Computed values

r²SCAN shifted to the HSE06 gap gives InPaGe₂O₈ (I4̄m2, #119) a refractive index at 589 nm (E ⊥ c) of 1.99 and a refractive index n in the crystallographic c direction at λ = 589 nm of 2.06. r²SCAN shifted to the HSE06 gap gives TlPm(SO₄)₂ (C2/m, #12) a refractive index at 589 nm in a direction 6° from the a axis of 1.64, a refractive index for 589 nm light polarised parallel to the b-axis of 1.64 and a 589 nm index of refraction with vibration direction nearly normal to (001) of 1.67. r²SCAN+rVV10 shifted to the HSE06 gap gives LiAg₂CuBr₄ (lithium silver copper bromide) (Pmn2₁, #31) a refractive index na at 589 nm of 1.95, a refractive index for 589 nm light polarised parallel to the b-axis of 1.98 and a refractive index n in the crystallographic c direction at λ = 589 nm of 2.00. r²SCAN+rVV10 shifted to the HSE06 gap gives Tl₂B₂S₅ (Cmcm, #63) a refractive index na at 589 nm of 2.74, a refractive index for 589 nm light polarised parallel to the b-axis of 2.62 and a refractive index n in the crystallographic c direction at λ = 589 nm of 2.33. r²SCAN+rVV10 shifted to the HSE06 gap predicts that C₁₂H₁₁CdN₅O₆ (P1̄, #2) has a refractive index n at 589 nm for polarisation normal to (100) of 1.60, a refractive index at 35° from [001] at a wavelength of 589 nm of 1.78 and a refractive index n at 46° from [010] (λ = 589 nm) of 1.88. r²SCAN+rVV10 shifted to the HSE06 gap predicts that FrK2Cu3As2 (R-3m) has a refractive index at 589 nm (E ⊥ c) of 3.40 and a refractive index n in the crystallographic c direction at λ = 589 nm of 2.93. r²SCAN+rVV10 shifted to the HSE06 gap gives KTlSe3 (Cmc21) a refractive index na at 589 nm of 3.97, a refractive index for 589 nm light polarised parallel to the b-axis of 2.90 and a refractive index n in the crystallographic c direction at λ = 589 nm of 3.40. r²SCAN shifted to the HSE06 gap predicts that Na3In2(PO4)3 (C2/c) has a refractive index at 35° from [001] at a wavelength of 589 nm of 1.64, a refractive index for 589 nm light polarised parallel to the b-axis of 1.65 and a refractive index at 589 nm in a direction 11° from the a axis of 1.66. r²SCAN+rVV10 shifted to the HSE06 gap predicts that FrGaSe₂ (francium gallium selenide) (C2/c, #15) has a refractive index n at 589 nm for polarisation normal to (100) of 2.18, a refractive index for 589 nm light polarised parallel to the b-axis of 2.20 and a refractive index n in the crystallographic c direction at λ = 589 nm of 2.33. r²SCAN shifted to the HSE06 gap gives Cs₂TiP₄O₁₃ (P1̄, #2) a refractive index n at 47° from [010] (λ = 589 nm) of 1.64, a refractive index at 38° from [001] at a wavelength of 589 nm of 1.67 and a refractive index at 589 nm in a direction 34° from the a axis of 1.71. r²SCAN+rVV10 shifted to the HSE06 gap predicts that C14H23NOSi (P-1) has a refractive index n at 36° from [010] (λ = 589 nm) of 1.60, a refractive index at 589 nm in a direction 38° from the a axis of 1.60 and a refractive index at 22° from [001] at a wavelength of 589 nm of 1.66. r²SCAN+U shifted to the HSE06 gap predicts that La₂NiO₃F₂ (Cccm, #66) has a refractive index na at 589 nm of 1.98, a refractive index for 589 nm light polarised parallel to the b-axis of 1.96 and a refractive index n in the crystallographic c direction at λ = 589 nm of 1.99.